First-principles data

wurtzite GaN [P63mc], B on Ga's site next to Zn on Ga's site by r²SCAN => lowest energy found relative to the nearest pair (charge -1, 4.5 Å apart) 0.10 eV
wurtzite ZnO, S substitutional on O neighboring an O vacancy by r²SCAN => lowest energy found relative to the nearest pair (charge +2, 4.56 Å apart) 0.12 eV
hexagonal La$_{2}$O$_{3}$ [P$\bar{3}$m1, trigonal], Hf substitutional on La neighboring an O vacancy by r²SCAN => lowest energy found relative to the nearest pair (charge +3, 3.68 Å apart) 0.76 eV, lowest energy found relative to the nearest pair (charge +3, 4.59 Å apart) 0.78 eV, lowest energy found relative to the nearest pair (charge +3, 4.64 Å apart) 0.97 eV, lowest energy found relative to the nearest pair (charge +3, 5.39 Å apart) 0.64 eV
baddeleyite (ZrO$_{2}$), Hf substitutional on Zr neighboring a La substitutional on Zr by r²SCAN => lowest energy found relative to the nearest pair (charge -1, 4.56 Å apart) 0.02 eV